Q: What does r²SCAN with HSE06's shift give for amorphous Si41B29Ca16Y14 oxide (remark: a learned potential made the glass)?
A: The computed band gap energy by the Tauc method is 6.767 eV and the real part of the refractive index at 633 nm is 1.614.

Task: estimate the DFT-r2SCAN result for the (101) surface of Ti4Al5 (space group I4/mmm).
Answer: E_surf 1.93 J m⁻²

Task: estimate the HISS result for potassium metagallate (space group Pna2₁) (lattice parameters set to KAlO₂ values) (remark: without LO-TO splitting).
Answer: highest optical phonon frequency at Γ 871 cm⁻¹

Task: estimate the MS2 result for the yttrium copper carbide YCuC (space group P4₂/mmc).
Answer: D_calc 5.80 g/cm³ and D(EF) 0.14 per eV per atom

Task: estimate the DFT-r2SCAN result for the (101) surface of FeNiRh4Al2 (space group P4/mmm) (ending in half a plane of FeNi over 2 Rh).
Answer: E_surf 2.55 J m⁻²

Task: estimate the DFT-r2SCAN result for intermetallic Rh₂In₃ (space group P-3m1).
Answer: lowest zone-center optical phonon frequency (negative if imaginary) 104.7 cm⁻¹

Q: What does r²SCAN+rVV10 give for C₁₄H₁₂CdN₈S₂ (space group C2/c)?
A: The H 1s orbital occupancy per atom is 0.7, the mean energy of the filled hydrogen 1s states measured from the valence band edge is -6.23 eV, the S 3p orbital occupancy per atom is 4.4 and the mean energy of the filled sulfur 3p states measured from the valence band edge is -1.85 eV.

Q: What does DFT-r2SCAN give for the (010) surface of CaRuO3 (space group Pnma) (remark: on the CaO side of (010), nearest to Ca and O)?
A: The Ea(H₂* dissociation, r2SCAN) is 0.14 eV, the activation barrier Ea for dissociative adsorption of H₂(g) calculated with the r2SCAN functional is 0.021 eV and the r2SCAN transition-state energy for H₂ dissociation is 0.02 eV.